Compound; Space group; System; Method; Remark; Result; experiment
CaTi4O9; P4/n; -; DFT-r2SCAN; -; "first-order pressure coefficient of the electronic gap -88.3 meV/GPa; computed dE_g/d ln V 2.83 eV; B 32.0 GPa"; -
LaRh2Ge; Cmcm; -; DFT-r2SCAN; -; "rigidity modulus 41.5 GPa; Young modulus 113 GPa; ν 0.36; ρ 8.85 g cm⁻³; B 133 GPa; universal anisotropy index A^U 0.38"; -
CsMg4SbAs2; P4/mmm; -; r2SCAN+rVV10; -; "distance to the convex hull 31 meV per atom; E_coh 2.86 eV per atom; ρ 3.67 g cm⁻³; E_form (SOC) -0.740 eV per atom"; -
pyrite CuS2; -; -; DFT-r2SCAN; -; "occupation n_3d per Cu atom 9.6; EF-referenced center of mass of the occupied Cu 3d partial DOS -2.73 eV; occupation n_3p per S atom 4.4; EF-referenced center of mass of the occupied S 3p partial DOS -4.45 eV"; -
CsNaLiTaS4; I-4; -; DFT-r2SCAN; -; "lowest zone-centre optic mode frequency (negative when imaginary) 54.63 cm^-1; mean electronic dielectric constant ε∞ 3.777; isotropically averaged refractive index n(λ → ∞) 1.944; birefringence (ne − no) 0.039"; -
AgRhGeS4; Imma; at 600 K; DFT-r2SCAN; -; "100 × F_cubic/F_harmonic at classical thermal displacements 21; percentage share of four-phonon interactions in the scattering of heat-conducting phonons 12; coherences' conductivity κC as a percentage of total lattice thermal conductivity 10"; -
GaAs (111)B [F-43m]/PbBr2 (001) [Pnma] heterointerface; -; -; r2SCAN+rVV10 with HSE06 band edges; -; ΔEv (GaAs relative to PbBr2) 2.07 eV; -
Hf2InTe4; P2/m; +3% uniaxial strain along [010]; DFT-PBEsol; -; "density of states N(E) averaged over approximately EF ± 0.2 eV 0.413 states/eV per atom; strain energy 4.392 meV per atom; σ (uniaxial, tension positive) 1.525 GPa"; -
PdAl3; P21/m; -; rMS-RPBEl; -; density of states N(E) averaged over approximately EF ± 0.4 eV 0.272 states/eV per atom; -
Zr3AlO; Cmcm; -; DFT-r2SCAN; -; "unscreened intraband plasma energy 3.61 eV; unscreened plasma energy (minimum over polarisation directions) 1.90 eV; first (lowest) plasmon energy 16.24 eV; percentage of solar radiation absorbed by an opaque slab 46 %; visible light transmittance of a 10 nm film 25 %; spectral extent of optical hyperbolicity 0.00 eV"; -
Pd4Se; P-421c; -; DFT-HSE06; -; computed bandgap 0.00 eV; band gap = 0 eV (a metal, no gap)
Ho2Ge2O7; P41212; -; DFT-HSE06; 4f levels left out; computed smallest direct gap 5.77 eV; -
La3RhPd2InSn2; Amm2; -; DFT-r2SCAN; -; "tin 5s density of states at the Fermi energy per eV per tin atom 0.024; tin 5p density of states at the Fermi energy per eV per tin atom 0.57"; -
2H-WS2; P63/mmc; conduction electrons; r2SCAN + SOC; The undoped crystal's own electrons and holes change the coefficient by 10 μV/K or more up to 10¹⁸ per cm³ at 900 K, and the second set's often at heavier doping and lower temperature too. Those values hang on the gap, and on giving electrons and holes the same relaxation time. r2SCAN usually makes a gap too narrow. HSE06 gives these bands a gap of 1.60 eV; "S at carrier concentration 1e+18 cm⁻³ and T = 300 K -622 uV/K; S at carrier concentration 1e+19 cm⁻³ and T = 300 K -425 uV/K; S at carrier concentration 1e+20 cm⁻³ and T = 300 K -238 uV/K; S at carrier concentration 1e+21 cm⁻³ and T = 300 K -86 uV/K"; -
EuPtAs2; Cmcm; -; DFT-PBEsol; -; "density of states N(E) averaged over approximately EF ± 0.2 eV 0.940 states/eV per atom; spin polarization near the Fermi level 66.81 %; largest atomic spin magnetic moment 6.514 Bohr magnetons"; -
TaMoRhCu5; Amm2; 1 + 1 superlattice; DFT-PBEsol; -; density of states N(E) averaged over approximately EF ± 0.4 eV 0.777 states/eV per atom; -
Au5Sb; C2/m; -; DFT-r2SCAN; -; atomic volume 18.8 Å3/atom; -
Cu3CdTi4O12; Im-3; -; r2SCAN+U; -; "mean Bader atomic volume of copper 9.5 Å^3; mean Bader atomic volume of cadmium 13.1 Å^3; mean Bader atomic volume of titanium 6.7 Å^3; mean Bader atomic volume of oxygen 11.2 Å^3"; -
chalcopyrite MgSnAs2; I-42d; -; r2SCAN+rVV10; -; "ρ 4.44 g cm⁻³; energy above the convex hull of competing phases -24 meV per atom; E_coh 3.25 eV per atom"; -
Ag2V2O7; Fdd2; -; DFT-r2SCAN; -; "TN 90 K; T_MFA 121 K; Curie–Weiss θ -83 K; maximum spin-wave velocity 34 km s⁻¹; lowest magnon velocity 23 km s⁻¹"; -
C15H19CuN3O2; P-1; -; r2SCAN+rVV10; -; "shortest H–C bond length 1.08 Å; shortest N–O bond length 1.27 Å; shortest N–C bond length 1.28 Å; shortest C–O bond length 1.31 Å; distance between nearest carbon atoms 1.38 Å; shortest Cu–O bond length 1.91 Å"; -
Ca2YAu3; Cmmm; (130) surface, ending in Au over Ca2Y; DFT-r2SCAN; -; vacuum work function 3.64 eV; -
BaAu2O4; I41/a; +1.2% uniaxial strain along [001]; r2SCAN+D3(BJ)-ATM; -; "lowest zone-centre optic mode frequency (negative when imaginary) 89.10 cm^-1; mean electronic dielectric constant ε∞ 5.909; isotropically averaged refractive index n(λ → ∞) 2.431"; -
LaV3O9; P21/m; H_{i}, in the growth that favours it most; r2SCAN with HSE06 band edges; -; "ΔEf(q = +1) with the Fermi energy at the VBM -2.14 eV; ΔEf(q = 0) with the Fermi energy at the VBM 0.30 eV"; -